Task: estimate the ωB97X result for sodium monoxide (space group P42/mnm).
Answer: unit cell volume (6 atoms) 100.1 Å³ and volume per atom 16.69 Å³

Task: estimate the SCAN result for ZrAuIn (space group F-43m).
Answer: unit cell volume 265.1 Å³, number of formula units Z 4 and volume per atom 22.09 Å³

Q: What does PBEsol give for Ta4NbVN6 (space group P-6)?
A: The unit cell volume is 130.5 Å³ and the number of atoms in the cell is 12.

Q: What does mBEEF give for TaNbW2 (space group Fm-3m)?
A: The unit cell volume is 259.9 Å³ and the number of formula units Z is 4.